First-principles data

With r2SCAN+U, we obtain for RhFeBa3O6 (R-3c) a rms displacement at 298 K (O, c) of 0.085 Å and a rms displacement at 298 K (O, perpendicular to c) of 0.087 Å.
Calculations on NbScO4 (Pnc2) with HSE06 yield a formation energy of -3.22 eV/atom.
Calculations on Ni7Hf (Fm-3m) with r²SCAN yield a unscreened plasma energy of free electrons of 3.62 eV, a lowest plasmon of 11.80 eV, a plasmonic quality −ε1/ε2 at 633 nm of 0.27, a sunlight absorbed by an opaque piece of 37 %, a daylight through a 10 nm film of 24 % and a mean interband ε2 from 800 to 2500 nm of 53.
Calculations on PdRb2F5 (P4/mmm) with r2SCAN+rVV10 yield a largest atomic moment of 0.42 μB, a magnetisation of 0.00 T and a lead of parallel spins over the best other order of -63 meV per magnetic atom.
With r2SCAN with HSE06 band edges, we obtain for a La antisite on the Ga site in rhombohedral GaLaO3 a transition level above valence band (+1/0) of 1.02 eV, a transition level below conduction band (+1/0) of 4.45 eV, a transition level above valence band (0/-1) of 5.29 eV and a transition level below conduction band (0/-1) of 0.18 eV.
With r2SCAN+rVV10, we obtain for C14H9MnO7 (P-1) a hole mass (at 2° from c) of 26 m_e.
With r2SCAN+rVV10 with HSE06 band edges, we obtain for a Zr-on-Cd substitution in wurtzite CdSe (in the growth environment that most promotes this defect) (remark: further charges may be stable) a formation energy with Fermi level at valence band top (charge +2) of -1.22 eV and a formation energy with Fermi level at valence band top (charge +1) of 0.24 eV.
With r2SCAN+rVV10, we obtain for C2H8Br3CuNO (P-1) an energy above hull of 91 meV/atom, a cohesive energy of 3.61 eV/atom and a density of 3.01 g/cm³.
With PBEsol, we obtain for chalcopyrite SnCdSb2 a shear modulus of 19 GPa and a Young's modulus of 50 GPa.
With r2SCAN + spin-orbit coupling, we obtain for Sn2AgTeS3 (R-3m) (remark: The undoped crystal's own electrons and holes change the coefficient by 10 μV/K or more up to 10¹⁹ per cm³ at 300 K, up to 10²⁰ at 600 K and up to 10²¹ at 900 K, and the second set's often at heavier doping and lower temperature too. Those values, of which some even have their sign reversed, hang on the gap, and on giving electrons and holes the same relaxation time. r2SCAN usually makes a gap too narrow. HSE06 gives these bands a gap of 0.49 eV) a undoped Seebeck coefficient (300 K) of 16 μV/K, a undoped Seebeck coefficient (600 K) of -32 μV/K and a undoped Seebeck coefficient (900 K) of -53 μV/K.
Calculations on a sheet of YSI (Pmmn) (2 layers) with HSE06+D3 yield a cleavage energy of 0.13 J/m2.
With r2SCAN+U, we obtain for Mo2Y5O12 (Pmn21) a mean Bader charge (Y) of 2.25 e, a mean Bader charge (Mo) of 2.41 e and a mean Bader charge (O) of -1.34 e.